Simulation summary

r2SCAN meta-GGA gives HfTi3Cu2 (space group P4mm) a mean Hf Bader volume of 19.4 Å^3 and a mean Cu Bader volume of 18.3 Å^3.
HSE06 hybrid DFT gives orthorhombic SrGa2S4 (space group Cccm, #66) a calculated band gap of 3.86 eV. Experiment gives SrGa2S4 (orthorhombic, Fddd) a band gap of 4.4 eV.
r2SCAN meta-GGA gives Ni5Al3Ge2 (space group Cmcm) a N(E_F) of 0.34 per eV per atom.
r2SCAN meta-GGA gives Sc3Zr2Ni2 (space group C2/m) a stiffness coefficient c44 of 31.3 GPa, a stiffness coefficient c55 of 34.2 GPa, a stiffness coefficient c66 of 43.5 GPa, a stiffness coefficient c15 of -5.3 GPa, a stiffness coefficient c25 of -2.8 GPa and a stiffness coefficient c35 of -6.5 GPa.
r2SCAN meta-GGA gives orthorhombic V2Si (space group Pnma, #62) an EFG tensor eigenvalue V_zz for Si of 2.41 ×10²¹ V/m² and a Si quadrupolar asymmetry parameter η_Q of 0.06.
r2SCAN meta-GGA gives orthorhombic Sr3Ga3Ge2 (space group Cmcm, #63) an unscreened Drude plasma energy of 2.62 eV, a smallest principal Drude plasma energy ħω_p of 1.36 eV, a ħω of the lowest plasmon of 12.31 eV, an absorptance averaged over the solar spectrum in the opaque limit of 52 %, a daylight transmittance of a 10 nm film of 27 % and a hyperbolic bandwidth of 0.38 eV.
r2SCAN meta-GGA gives cubic Ca3Ni4Si4 (space group I-43m, #217) an ω_p of 3.14 eV, a Fermi-surface rms average of v_F of 3.20 ×10⁵ m/s and a ρ_0 × λ of 17.1 ×10⁻¹⁶ Ω m².
r2SCAN+rVV10 predicts that monoclinic Ga2TeSeS (space group Cc, #9) has a normalized first moment of the occupied Te 5p projected density of states about the VBM of -2.50 eV, a selenium 4p occupation number per atom of 4.4, a normalized first moment of the occupied Se 4p projected density of states about the VBM of -3.93 eV, a sulfur 3p occupation number per atom of 4.5 and a normalized first moment of the occupied S 3p projected density of states about the VBM of -4.26 eV.